First-principles data

Al1 Ba1 O6 Os1 in P312 was studied in HSE06, where its theoretical smallest direct gap equals 1.87 eV.
Within SevenNet-0+D3(BJ) (machine-learned potential), the Cu_Hg defect in Ag2 Hg1 S4 Si1 in Pmn2₁ (substitution level 1/4) is found to have a substitution energy of 0.01 eV.
Al1 C2 Cs1 O6 in R3̄ was studied in PET-OMat-S (machine-learned potential), where its wavenumber of the lowest-lying optical phonon at the Brillouin zone centre (negative if imaginary) equals 64.38 cm-1, its direction-averaged lattice contribution to the thermal conductivity at 300 K equals 2.898 W m-1 K-1, its phonon thermal conductivity perpendicular to the c-axis at 300 K equals 3.584 W m-1 K-1, its lattice thermal conductivity κ_L along c at 300 K equals 1.526 W m-1 K-1 and its orientation-averaged phonon thermal conductivity at 300 K for isotopically pure material equals 2.903 W m-1 K-1.
Within HSE06, Co2 Li3 Ni1 O6 in C2/m is found to have a magnitude of the largest Ni magnetic moment within atomic spheres of 0.87 μ_B.
Within r²SCAN+rVV10, Imm2 copper germanium telluride (010) deposited on I4/mmm Ba₃In₂O₆ (001) is found to have a minimum interfacial distance of 1.94 Å and a potential step due to the interface dipole of 1.21 eV.
Within r²SCAN+rVV10, MnPtSe4 in C2/m (at 600 K) is found to have a median group speed of heat-carrying modes in the direction of poorest heat conduction of 0.61 km s⁻¹ and a median lifetime of the phonons responsible for heat conduction along the hardest heat-flow direction of 14 ps.
A dilute Al solute in Zr3Te in I-4 was studied in r2SCAN (remark: it replaces Te; with a chemical potential of -2.31 eV for the replaced atom), where its solution energy relative to the elemental solute equals -1.31 eV.
Within r2SCAN, Pt4 Sb1 Si3 Sr2 in P4̄m2 is found to have a bandgap calculated with spin–orbit coupling (SOC) of 0.00 eV.
Ba2 Nb1 O6 Rh1 in P6₃/mmc was studied in r2SCAN, where its DOS effective mass m_d* of the conduction band equals 3.2 mₑ, its effective DOS N_c (T = 300 K) equals 1.4e+20 cm^-3, its E_CB2 − E_CB1 equals 0.00 eV, its effective mass of holes equals 4.2 mₑ, its m_h* (DOS) equals 10 mₑ and its valence-band effective DOS at 300 K equals 8.1e+20 cm^-3.
Co1 Cu1 Ni1 W1 in F4̄3m was studied in PBEsol (remark: doubtful), where its net spin moment equals 0.25 Bohr magnetons per atom.
Electrons in β-PbO2 in P42/mnm was studied in r²SCAN+SOC (remark: The undoped crystal's own electrons and holes change the coefficient by 10 μV/K or more up to 10²⁰ per cm³ at 300 K, up to 10²⁰ at 600 K and up to 10²⁰ at 900 K, and the second set's often at heavier doping and lower temperature too. Those values hang on the overlap, and on giving electrons and holes the same relaxation time. r2SCAN can close a real gap), where its maximum S²σ/τ at 300 K equals 3.1 ×10¹⁰ W/(m K² s), its maximum S²σ/τ at 600 K equals 2.9 ×10¹⁰ W/(m K² s) and its maximum S²σ/τ at 900 K equals 5.5 ×10¹⁰ W/(m K² s).
ordered Mg₀.₂₅Cd₀.₅Zn₀.₂₅Se in Pm was studied in PBEsol (remark: doubtful), where its ε(0) equals 9.7.